Crystal & Space group & System & Theory & Remark & Result \\
\hline
HfZrCuSb$_{3}$ & P$\bar{4}$m2 & random solid solution & DFT-r2SCAN & - & volume 21.9 Å³ per atom \\
orthorhombic PdLaGeSi & Cmcm & - & DFT-r2SCAN & - & field gradient Vzz (La) 2.81 ×10²¹ V/m²; field gradient's asymmetry (La) 0.87; quadrupole coupling size (La) 14.0 MHz; highest NQR line (La) 2.76 MHz; field gradient Vzz (Pd) 1.16 ×10²¹ V/m²; field gradient's asymmetry (Pd) 0.30 \\
orthorhombic PdY$_{4}$S$_{3}$ & Cmmm & - & DFT-r2SCAN & metallic, and in good metals electrons carry most of the heat & bulk over shear modulus 1.92; longitudinal sound speed 5.29 km/s; transverse sound speed 2.93 km/s; mean sound speed 3.27 km/s; Debye temperature 347 K; minimum lattice thermal conductivity 0.79 W/(m K) \\
TlY4S3 & P63/mmc & - & DFT-r2SCAN & - & density 5.87 g/cm³; energy above competing phases 4 meV/atom; cohesive energy 5.25 eV/atom; states at Fermi level 0.47 per eV per atom \\
orthorhombic Sc$_{3}$Sb$_{2}$ & Pnma & - & DFT-r2SCAN & - & sizes of spin moments (with spin-orbit coupling, Sc) 0.19 μB; net spin moment (with spin-orbit coupling) 0.93 μB per formula unit \\
orthorhombic Rb$_{2}$BiMoO$_{8}$P & Ibca & - & DFT-r2SCAN & - & electron density of states mass 3.9 m_e; effective density of conduction states at 300 K 1.9e+20 per cm³; distance to the next conduction band 0.00 eV; hole mass 2.3 m_e; hole density of states mass 8.0 m_e; effective density of valence states at 300 K 5.7e+20 per cm³ \\
hexagonal Mo$_{3}$VN$_{4}$ & P$\bar{6}$m2 & +3.6% shear, axes [0001] and [1$\bar{1}$00] & PBEsol+DMFT & - & largest lasting moment of a d shell in the paramagnet 0.081 μB; largest instantaneous moment of a d shell 1.672 μB; mass enhancement of the quasiparticles 1.131 \\
CaAl2Si2-type Cd$_{2}$BaAs$_{2}$ & P$\bar{3}$m1 & $\mathrm{As_{i}}$ & r2SCAN+rVV10 with HSE06 band edges & further charges may be stable & zero phonon line (hole capture at charge 0) 0.55 eV; relaxation energy (hole capture at charge 0) 0.55 eV; mean phonon energy (hole capture at charge 0) 9 meV; lower bound on the Huang Rhys factor (hole capture at charge 0) 63.0; classical barrier to nonradiative capture (hole capture at charge 0) 0.00 eV \\
tetragonal Ru$_{2}$CsP$_{2}$ & I4/mmm & - & DFT-r2SCAN & - & volume 23.0 Å³ per atom \\
tetragonal Al$_{4}$Zn$_{3}$Ba$_{2}$Si & P$\bar{4}$m2 & - & DFT-r2SCAN & - & nearest neighbours (Al–Si) 2.63 Å; nearest neighbours (Zn–Al) 2.63 Å; nearest neighbours (Ba–Al) 3.42 Å \\
orthorhombic Zr$_{4}$Si$_{5}$Se & Cmcm & - & DFT-r2SCAN & - & bulk modulus 130 GPa \\
hexagonal Ni$_{2}$HfYAs$_{2}$ & P6$_{3}$/mmc & - & DFT-r2SCAN & - & mean Bader basin volume (Y) 15.2 Å³; mean Bader basin volume (Hf) 13.1 Å³; mean Bader basin volume (Ni) 14.3 Å³; mean Bader basin volume (As) 22.1 Å³ \\